Simulation summary

- BaSrO4 [Pmmm], 1 + 1 superlattice: r²SCAN mean Ba–neighbor distance (8 nearest neighbors) 2.664 angstrom